DFT results

## Ba2AlH7 (C2/c), at 600 K
DFT-r2SCAN results
lattice thermal conductivity within one 100 nm grain (a): 1.8 W/(m K)
lattice thermal conductivity within one 100 nm grain (b): 1.4 W/(m K)
lattice thermal conductivity within one 100 nm grain (c): 1.6 W/(m K)

## ZrP2S7 (No. 70)
r2SCAN+rVV10 results
electrons per atom (filled shells, Zr 4d): 2.6
electrons per atom (filled shells, P 3p): 2.8
electrons per atom (filled shells, S 3p): 4.5
band centre from the valence band top (filled shells, S 3p): -2.56 eV

## K2UGeS4 (P2/m)
r2SCAN+rVV10 results
volume: 25.4 Å³/atom

## Hf6Ga2Ge (No. 123)
DFT-r2SCAN results
volume: 21.7 Å³/atom

## TiNbRu6 (No. 123), neutral Ti antisite on the Ru site (TiRu) (next to 8 Ru and 4 Ti), supercell of 32 atoms
rev-vdW-DF2 results
density of states within about 0.4 eV of the Fermi level: 1.123 states/eV per atom

## TiNi4Au (F-43m), at 10 GPa
optB88-vdW results
density of states within about 0.2 eV of the Fermi level: 0.635 states/eV per atom

## GaSnF4 (No. 12), positive charge carriers (holes)
HSE06+SOC results
Seebeck coefficient at 300 K (doping 1e+18 per cm³): 733 μV/K
Seebeck coefficient at 300 K (doping 1e+19 per cm³): 534 μV/K
Seebeck coefficient at 300 K (doping 1e+20 per cm³): 335 μV/K
Seebeck coefficient at 300 K (doping 1e+21 per cm³): 129 μV/K

## Rb2PtI4Cl2 (No. 12)
r2SCAN+rVV10 results
electron density of states mass: 0.93 m_e
effective density of conduction states at 300 K: 2.2e+19 per cm³
distance to the next conduction band: 0.96 eV
hole mass: 0.82 m_e
hole density of states mass: 1.3 m_e
effective density of valence states at 300 K: 3.9e+19 per cm³